With PBE0, we obtain for rhombohedral potassium rhodium selenide KRhSe2 (R-3m) a cell volume V (hexagonal axes, Z = 3) of 272.7 Å³. With HSE, we obtain for cubic magnesium zinc carbide MgZnC (P-43m) a cell volume V of 146.7 Å³ and a number of atoms in the cell of 12. With GGA-PBEsol, we obtain for Y3Mg2Al (P4/mmm) a unit cell volume (Z = 1) of 151.2 Å³. With GGA-PBEsol, we obtain for rhombohedral FLaTe (R-3m) a volume of the conventional unit cell (hexagonal axes, Z = 6) of 497.6 Å³. With vdW-DF-cx, we obtain for L12 Fe3Pt a unit-cell volume (4 atoms) of 49.76 Å³. Calculations on tetragonal rubidium copper titanium sulfide Rb2Cu2TiS4 (P4_2/mcm) with LAK yield a cell volume V (Z = 2) of 428.0 Å³ and a volume per atom of 23.78 Å³. With HSE, we obtain for tetragonal cadmium mercury zinc telluride CdHgZn2Te4 (I-4) a volume of the conventional unit cell of 511.7 Å³ and a number of formula units Z of 2. Calculations on rock-salt hafnium(IV) carbide (Fm-3m) with vdW-DF-cx yield a conventional cell volume (Z = 4) of 99.03 Å³. With PET-MAD-S 1.6 (machine-learned potential), we obtain for RaPtCl6 (R-3m) a volume of the conventional unit cell (hexagonal axes, Z = 3) of 656.3 Å³. Calculations on tetragonal AgClSSr (P4/nmm) with r2SCAN+D3(BJ)-ATM yield a volume of the unit cell of 181.2 Å³ and a number of atoms in the cell of 8. With BEEF-vdW, we obtain for tetragonal GeIn2S (I-42d) a unit cell volume of 474.5 Å³ and a number of atoms in the cell of 16. With SevenNet-l3i5 (machine-learned potential), we obtain for monoclinic potassium mercury lead oxide K2HgPbO4 (P2/m) a unit cell volume of 135.1 Å³ and a number of formula units Z of 1.